DFT results

1. CoTe [P63/mmc]: PET-OMat-S (machine-learned potential) cell volume V 69.96 Å³, number of formula units Z 2
2. Ga4PbSi [R3m]: PBEsol cell volume V (hexagonal axes) 373.9 Å³, number of atoms in the cell 18, volume per atom 20.77 Å³
3. Tl3CdF5 [P4/nmm]: r2SCAN+rVV10 cell volume V 337.3 Å³, number of formula units Z 2
4. Ba2CoNbO6 [P4/mmm]: PBE cell volume V (10 atoms) 136.3 Å³, volume per atom 13.63 Å³
5. DyRhP [P-6m2]: r2SCAN cell volume V 55.23 Å³, number of formula units Z 1, volume per atom 18.41 Å³
6. RbLuO2 [R-3m]: HSE06 cell volume V (hexagonal axes) 196.4 Å³, number of atoms in the cell 12
7. Dy2NiO4 [Pbam]: r2SCAN+U cell volume V 170.0 Å³, number of atoms in the cell 14, volume per atom 12.14 Å³
8. Nd2PmPa3O12 [Fddd]: r2SCAN cell volume V 1957 Å³, number of formula units Z 8
9. zinc tin nitride [Pmc2_1]: SevenNet-l3i5 (machine-learned potential) cell volume V 111.4 Å³, number of atoms in the cell 8
10. V6PtIn [Pm-3]: r2SCAN cell volume V (Z = 1) 114.6 Å³
11. LaMgZn2Al2 [P-3m1]: PBEsol cell volume V 119.6 Å³, number of atoms in the cell 6
12. Tl2O2(CO3) [Fmm2]: r2SCAN+rVV10 cell volume V (Z = 4) 391.4 Å³
13. AgC2N3 [Cmcm]: HSE06+D3 (remark: doubtful: two programs disagree under rev-vdW-DF2) cell volume V (Z = 4) 370.7 Å³
14. Sr3I4 [P6_3/mmc]: r2SCAN+rVV10 cell volume V 615.7 Å³, number of atoms in the cell 14, volume per atom 43.98 Å³
15. rock salt tin arsenide: r2SCAN cell volume V (Z = 4) 189.6 Å³
16. MgRh2 [Fd-3m]: PBEsol cell volume V 375.3 Å³, number of formula units Z 8
17. CoNi4Cu2 [C2/m]: EAM (force field) cell volume V 156.5 Å³, number of formula units Z 2
18. WCoB [Pnma]: r2SCAN cell volume V (Z = 4) 121.0 Å³, volume per atom 10.08 Å³
19. MnSc2CrO7 [C2/m]: r2SCAN cell volume V 442.6 Å³, number of atoms in the cell 44
20. Rb2TiVF6 [C2/m]: HSE06 cell volume V 357.2 Å³, number of atoms in the cell 20
21. Hf2RhCu3Al2 [P3m1]: r2SCAN+rVV10 cell volume V 122.0 Å³, number of formula units Z 1, volume per atom 15.25 Å³
22. Ti3Mo4 [R3m]: PBEsol cell volume V (hexagonal axes, 21 atoms) 323.7 Å³, volume per atom 15.42 Å³
23. ZnMo2O4 [Pmma]: r2SCAN+U cell volume V 169.3 Å³, number of atoms in the cell 14
24. Cd2HgTe3 [Pmn21]: PBEsol cell volume V (Z = 2) 411.3 Å³
25. CdB2O4 [C2]: r2SCAN cell volume V (Z = 4) 247.0 Å³
26. YBiS2Se [P2/m]: HSE06+D3(BJ) cell volume V (10 atoms) 254.8 Å³
27. HfCuGe2 [P4/nmm]: r2SCAN cell volume V 129.0 Å³, number of formula units Z 2
28. NbCu [P6_3/mmc]: PW91 cell volume V (4 atoms) 66.53 Å³
29. AgAsS2 [Pnma]: HSE06+D3 cell volume V 327.7 Å³, number of atoms in the cell 16
30. AlIn2Ga2As5 [Cm]: HISS cell volume V 490.3 Å³, number of formula units Z 2
31. antifluorite lithia: r2SCAN cell volume V 95.64 Å³, number of atoms in the cell 12
32. LiAl3P2Se2 [P-4m2]: r2SCAN+rVV10 cell volume V 172.1 Å³, number of atoms in the cell 8